First-principles data

Crystal; Space group; Functional; Result
orthorhombic HgS4SiSr; Pnn2; r²SCAN+rVV10; "volume of the conventional unit cell 667.5 Å³; number of formula units Z 4"
monoclinic BaCo2O6Th; P21/m; r²SCAN+U; "conventional cell volume 234.4 Å³; number of formula units Z 2"
Cs2TlMgCl5; Immm; r²SCAN+rVV10; volume of the conventional unit cell (18 atoms) 569.5 Å³
TiHfCr4; F-43m; revTPSS; unit cell volume (24 atoms) 327.3 Å³
monoclinic Au8Pd3; C2/m; EAM (force field); "volume of the unit cell 359.7 Å³; number of atoms in the cell 22"
tetragonal Hf2O5S2Y2; I4/mmm; r²SCAN; "unit-cell volume 361.9 Å³; number of formula units Z 2"
tetragonal K2NaNbSe4; I-42m; HSE; unit cell volume (16 atoms) 489.7 Å³
tetragonal CaLa5S8; I-4; r²SCAN+SOC; "conventional cell volume 666.6 Å³; number of formula units Z 2; volume per atom 23.81 Å³"
orthorhombic SiWZr; Pnma; r²SCAN; unit cell volume (12 atoms) 202.0 Å³
tetragonal GeHf2O6; I41/a; HSE; "volume of the conventional unit cell 765.4 Å³; number of atoms in the cell 72"
Hg2BeSSe2; P3m1; GGA-PBEsol; "unit cell volume 280.9 Å³; number of formula units Z 2"
orthorhombic O3ReSr; Pnma; r²SCAN; "unit cell volume (20 atoms) 249.0 Å³; volume per atom 12.45 Å³"
graphitic zinc oxide; -; HSE12s; "unit cell volume 45.39 Å³; number of formula units Z 2"
Ni2MnSeS2; P63/mmc; r²SCAN; "unit cell volume 188.8 Å³; number of atoms in the cell 12; volume per atom 15.73 Å³"
orthorhombic BiNi3O6; Cmcm; r²SCAN+rVV10; unit cell volume (Z = 4) 474.4 Å³
orthorhombic Ce4CmO9; Imm2; r²SCAN+U; "unit cell volume 414.4 Å³; number of atoms in the cell 28; volume per atom 14.80 Å³"
triclinic AgCuIn2SSe3; P1; HSE; "cell volume V (Z = 1) 204.9 Å³; volume per atom 25.61 Å³"
orthorhombic AsC2SnZr4; Amm2; r²SCAN; "cell volume 277.1 Å³; number of formula units Z 2; volume per atom 17.32 Å³"
BiB7O12; P1; r²SCAN; "cell volume V 232.8 Å³; number of atoms in the cell 20"
triclinic NbP2Se6; P1; r²SCAN+rVV10; "volume of the conventional unit cell (Z = 1) 231.0 Å³; volume per atom 25.67 Å³"
monoclinic ClGaTe; P21/m; PET-OMat-S+D3(BJ) (machine-learned potential); "cell volume V 174.6 Å³; number of atoms in the cell 6"
CaYSeS; R3m; HSE12s; "volume of the conventional unit cell (hexagonal axes, 12 atoms) 277.5 Å³; volume per atom 23.13 Å³"
jacobsite (manganese ferrite); -; r²SCANh; "unit cell volume 609.3 Å³; number of atoms in the cell 56"
hexagonal InMo3Se3; P63/m; r²SCAN; volume of the conventional unit cell (14 atoms) 318.6 Å³
rhombohedral MgNi3O4; R-3m; PET-OMat-S (machine-learned potential); "unit-cell volume (hexagonal axes) 227.5 Å³; number of formula units Z 3"
Zn2PSe4; I-42m; GGA-PBEsol; "conventional cell volume 318.7 Å³; number of atoms in the cell 14"
B2 AuLu; Pm-3m; LAK; "cell volume 44.50 Å³; number of formula units Z 1"
BaSnF4; P4/nmm; r²SCAN; unit-cell volume (12 atoms) 208.7 Å³
triclinic P2Pb3Pt; P1; PET-OMat-S (machine-learned potential); "cell volume 317.7 Å³; number of atoms in the cell 12"
monoclinic Mn3Ni7; C2/m; r²SCAN; "unit cell volume (Z = 2) 228.0 Å³; volume per atom 11.40 Å³"
tetragonal Bi2ClHoO4; P4/mmm; SevenNet-0 (machine-learned potential); unit cell volume (Z = 1) 137.2 Å³
Ni2CuAl4; I4/mmm; LDA; "volume of the conventional unit cell (14 atoms) 183.2 Å³; volume per atom 13.09 Å³"